DFT results

1. Sn₂Rh₂NbTa (Pm): r2SCAN meta-GGA rate of change of the band gap with pressure 1.6 meV/GPa, theoretical V(dE_g/dV) -0.28 eV, theoretical derivative of the smallest direct gap with respect to ln V -0.28 eV, modulus of hydrostatic compression 175 GPa
2. GaFeMgO₄ (Imma): r²SCAN+U rate of change of the band gap with pressure -7.1 meV/GPa, theoretical V(dE_g/dV) 1.28 eV, theoretical derivative of the smallest direct gap with respect to ln V 1.28 eV, relative change in magnetic moment per unit volumetric strain, (dM/M)/(dV/V) 0.02, modulus of hydrostatic compression 179 GPa
3. AgSrSbS₃ (P2₁/m): r2SCAN meta-GGA rate of change of the band gap with pressure 115 meV/GPa, theoretical V(dE_g/dV) -3.72 eV, theoretical derivative of the smallest direct gap with respect to ln V -4.35 eV, modulus of hydrostatic compression 32.5 GPa
4. BaNi2Sn2O7 (I4/mmm): r²SCAN+U rate of change of the band gap with pressure 57.4 meV/GPa, theoretical V(dE_g/dV) -9.50 eV, theoretical derivative of the smallest direct gap with respect to ln V -9.50 eV, relative change in magnetic moment per unit volumetric strain, (dM/M)/(dV/V) 0.08, modulus of hydrostatic compression 165 GPa
5. ZrTeS₂ (P2₁/m): r²SCAN+rVV10 rate of change of the band gap with pressure -138 meV/GPa, theoretical V(dE_g/dV) 4.82 eV, theoretical derivative of the smallest direct gap with respect to ln V 2.85 eV, modulus of hydrostatic compression 35.0 GPa
6. TiMnSr₄O₈ (Cmmm): r²SCAN+U rate of change of the band gap with pressure 46.5 meV/GPa, theoretical V(dE_g/dV) -6.45 eV, theoretical derivative of the smallest direct gap with respect to ln V -6.46 eV, relative change in magnetic moment per unit volumetric strain, (dM/M)/(dV/V) 0.39, modulus of hydrostatic compression 139 GPa
7. BaNiF4 (Cmc21): r²SCAN+U rate of change of the band gap with pressure -16.0 meV/GPa, theoretical V(dE_g/dV) 0.94 eV, theoretical derivative of the smallest direct gap with respect to ln V 0.94 eV, relative change in magnetic moment per unit volumetric strain, (dM/M)/(dV/V) 0.03, modulus of hydrostatic compression 58.8 GPa
8. AgZnFeF6 (P-31c): r²SCAN+U rate of change of the band gap with pressure -90.9 meV/GPa, theoretical V(dE_g/dV) 4.14 eV, relative change in magnetic moment per unit volumetric strain, (dM/M)/(dV/V) 0.02, modulus of hydrostatic compression 45.5 GPa
9. Na3Nd(BO3)2 (P21/c): r2SCAN meta-GGA (remark: 4f levels left out) rate of change of the band gap with pressure 83.5 meV/GPa, theoretical V(dE_g/dV) -5.52 eV, theoretical derivative of the smallest direct gap with respect to ln V -5.52 eV, modulus of hydrostatic compression 66.1 GPa
10. SnGeO₃ (R-3): r²SCAN+rVV10 rate of change of the band gap with pressure -284 meV/GPa, theoretical V(dE_g/dV) 7.42 eV, theoretical derivative of the smallest direct gap with respect to ln V 3.38 eV, modulus of hydrostatic compression 26.1 GPa
11. Y5Si3N9 (Cmce): r2SCAN meta-GGA rate of change of the band gap with pressure -5.2 meV/GPa, theoretical V(dE_g/dV) 0.79 eV, theoretical derivative of the smallest direct gap with respect to ln V 0.97 eV, modulus of hydrostatic compression 151 GPa
12. Be₂GeSiN₄ (I-4): r2SCAN meta-GGA rate of change of the band gap with pressure -2.6 meV/GPa, theoretical V(dE_g/dV) 0.58 eV, theoretical derivative of the smallest direct gap with respect to ln V -0.07 eV, modulus of hydrostatic compression 223 GPa
13. FrYTe2 (R-3m): r²SCAN+rVV10 rate of change of the band gap with pressure -89.2 meV/GPa, theoretical V(dE_g/dV) 2.75 eV, theoretical derivative of the smallest direct gap with respect to ln V 0.80 eV, modulus of hydrostatic compression 30.8 GPa
14. Sr3TeSe2 (Immm): r²SCAN+rVV10 rate of change of the band gap with pressure -57.4 meV/GPa, theoretical V(dE_g/dV) 2.44 eV, theoretical derivative of the smallest direct gap with respect to ln V 1.76 eV, modulus of hydrostatic compression 42.5 GPa
15. RhSrBa₂O₆ (C2/m): r2SCAN meta-GGA rate of change of the band gap with pressure 6.3 meV/GPa, theoretical V(dE_g/dV) -0.69 eV, theoretical derivative of the smallest direct gap with respect to ln V -1.29 eV, relative change in magnetic moment per unit volumetric strain, (dM/M)/(dV/V) 0.12, modulus of hydrostatic compression 109 GPa
16. Ho(C2O4)F·4H2O (C2/c): r²SCAN+rVV10 (remark: 4f levels left out) rate of change of the band gap with pressure -16.9 meV/GPa, theoretical V(dE_g/dV) 0.59 eV, theoretical derivative of the smallest direct gap with respect to ln V 0.64 eV, modulus of hydrostatic compression 34.8 GPa
17. SrB₂F₈ (C2/m): r2SCAN meta-GGA rate of change of the band gap with pressure 109 meV/GPa, theoretical V(dE_g/dV) -5.13 eV, theoretical derivative of the smallest direct gap with respect to ln V -4.88 eV, modulus of hydrostatic compression 46.9 GPa
18. Y₁₃Lu₃O₂₄ (C2): r2SCAN meta-GGA rate of change of the band gap with pressure 20.4 meV/GPa, theoretical V(dE_g/dV) -3.10 eV, theoretical derivative of the smallest direct gap with respect to ln V -3.20 eV, modulus of hydrostatic compression 152 GPa
19. TiBaF₆ (Fm-3m): r2SCAN meta-GGA rate of change of the band gap with pressure 50.2 meV/GPa, theoretical V(dE_g/dV) -2.23 eV, theoretical derivative of the smallest direct gap with respect to ln V -2.22 eV, modulus of hydrostatic compression 44.4 GPa
20. VB₂O₄ (C2/c): r²SCAN+U rate of change of the band gap with pressure 12.5 meV/GPa, theoretical V(dE_g/dV) -2.52 eV, theoretical derivative of the smallest direct gap with respect to ln V -2.61 eV, relative change in magnetic moment per unit volumetric strain, (dM/M)/(dV/V) 0.37, modulus of hydrostatic compression 202 GPa
21. C11H20N2O3 (P1): r²SCAN+rVV10 rate of change of the band gap with pressure 66.2 meV/GPa, theoretical V(dE_g/dV) -0.88 eV, theoretical derivative of the smallest direct gap with respect to ln V 0.01 eV, modulus of hydrostatic compression 13.3 GPa
22. trirutile Ta₂CoO₆: r²SCAN+U rate of change of the band gap with pressure -8.9 meV/GPa, theoretical V(dE_g/dV) 1.83 eV, theoretical derivative of the smallest direct gap with respect to ln V 1.10 eV, relative change in magnetic moment per unit volumetric strain, (dM/M)/(dV/V) 0.07, modulus of hydrostatic compression 206 GPa
23. SnPdS₄ (C2/m): r²SCAN+rVV10 rate of change of the band gap with pressure -106 meV/GPa, theoretical V(dE_g/dV) 3.74 eV, modulus of hydrostatic compression 35.3 GPa
24. FeBi₂CaO₆ (R3): r²SCAN+U rate of change of the band gap with pressure 2.2 meV/GPa, theoretical V(dE_g/dV) -0.23 eV, theoretical derivative of the smallest direct gap with respect to ln V -0.05 eV, relative change in magnetic moment per unit volumetric strain, (dM/M)/(dV/V) 0.03, modulus of hydrostatic compression 107 GPa
25. CrLi₅Cl₈ (Cmmm): r²SCAN+U rate of change of the band gap with pressure -8.3 meV/GPa, theoretical V(dE_g/dV) 0.21 eV, theoretical derivative of the smallest direct gap with respect to ln V 0.09 eV, relative change in magnetic moment per unit volumetric strain, (dM/M)/(dV/V) 0.05, modulus of hydrostatic compression 25.7 GPa
26. Rb2NaScSb2 (Ibam): r²SCAN+rVV10 rate of change of the band gap with pressure 13.6 meV/GPa, theoretical V(dE_g/dV) -0.29 eV, theoretical derivative of the smallest direct gap with respect to ln V -0.11 eV, modulus of hydrostatic compression 21.6 GPa
27. BeBaF₄ (Pnma): r2SCAN meta-GGA rate of change of the band gap with pressure 101 meV/GPa, theoretical V(dE_g/dV) -6.08 eV, theoretical derivative of the smallest direct gap with respect to ln V -5.80 eV, modulus of hydrostatic compression 60.2 GPa
28. C12H8CdN2O3S2 (P-1): r²SCAN+rVV10 rate of change of the band gap with pressure 19.4 meV/GPa, theoretical V(dE_g/dV) -0.41 eV, theoretical derivative of the smallest direct gap with respect to ln V -0.48 eV, modulus of hydrostatic compression 21.1 GPa
29. Mn(CO3)(SO4) (P21/m): r²SCAN+U+rVV10 rate of change of the band gap with pressure 55.0 meV/GPa, theoretical V(dE_g/dV) -2.01 eV, theoretical derivative of the smallest direct gap with respect to ln V -2.25 eV, relative change in magnetic moment per unit volumetric strain, (dM/M)/(dV/V) 0.38, modulus of hydrostatic compression 36.5 GPa
30. VNCl4 (P-1): r²SCAN+U+rVV10 rate of change of the band gap with pressure -91.8 meV/GPa, theoretical V(dE_g/dV) 1.16 eV, theoretical derivative of the smallest direct gap with respect to ln V 0.87 eV, modulus of hydrostatic compression 12.6 GPa
31. MgGeB₂O₆ (C2/c): r2SCAN meta-GGA rate of change of the band gap with pressure 31.2 meV/GPa, theoretical V(dE_g/dV) -6.01 eV, theoretical derivative of the smallest direct gap with respect to ln V -6.93 eV, modulus of hydrostatic compression 192 GPa
32. Cu₂Ca₄BaN₄ (P4/ncc): r2SCAN meta-GGA rate of change of the band gap with pressure -9.0 meV/GPa, theoretical V(dE_g/dV) 0.63 eV, theoretical derivative of the smallest direct gap with respect to ln V 0.55 eV, modulus of hydrostatic compression 69.5 GPa